Simulation summary

Formula, Symmetry, System, Method, Remark, Result
ZnPdIn2Te4, I-42m, (102) surface, DFT-r2SCAN, -, surface ionisation energy 4.97 eV
Ti8Sn, I4/mmm, -, DFT-r2SCAN, -, bulk modulus 109 GPa
CuIn2PS2, I-4m2, N on S's site, r2SCAN with HSE06 band edges, further charges may be stable, unpaired-electron count n_unp at a net charge of 0 1; unpaired-electron count n_unp at a net charge of -1 0.00
CsCdAuS2, Cmme, holes, r2SCAN + SOC, -, Seebeck coefficient α for a doping density of 1e+18/cm³ at 300 K 538 μV/K; Seebeck coefficient α for a doping density of 1e+19/cm³ at 300 K 345 μV/K; Seebeck coefficient α for a doping density of 1e+20/cm³ at 300 K 185 μV/K; Seebeck coefficient α for a doping density of 1e+21/cm³ at 300 K 76 μV/K
Pt7Ge3Si, "P-6m2, no. 187", -, MACE-MPA-0 (machine-learned potential), -, volume per atom 16.3 Å³/atom
MnPd4Cu4, "I4/mmm, no. 139", -, DFT-r2SCAN, -, μ_Mn 3.97 μ_B; μ_Pd 0.10 μ_B; μ_Cu 0.04 μ_B
Ca2CrF8, "P-1, no. 2", -, r2SCAN+U, -, electron effective mass at 5° from the b axis 12 m_0
Co6BP, C2, -, DFT-r2SCAN, -, 3d-projected electron count per Co site in the occupied bands 7.8; normalized first moment of the occupied Co 3d projected density of states about EF -2.68 eV; 2p-projected electron count per B site in the occupied bands 2.8; normalized first moment of the occupied B 2p projected density of states about EF -4.70 eV; 3p-projected electron count per P site in the occupied bands 3.8; normalized first moment of the occupied P 3p projected density of states about EF -6.19 eV